Simulation summary

compound & space group & method & result & expt. \\
\hline
hexagonal BP & P6$_{3}$mc & r2SCAN & ion-clamped dielectric constant (r²SCAN) 8.83 & BP (zinc-blende, F-43m): electronic permittivity 8.2 \\
rhombohedral Y$_{4}$Ru$_{2}$Pd & R$\bar{3}$m & r2SCAN & elastic modulus c$_{11}$ 128 GPa; elastic modulus c$_{12}$ 68.3 GPa; elastic modulus c$_{13}$ 76.8 GPa; elastic modulus c$_{33}$ 112 GPa; elastic modulus c$_{44}$ 48.9 GPa; elastic modulus c$_{14}$ 19.1 GPa & - \\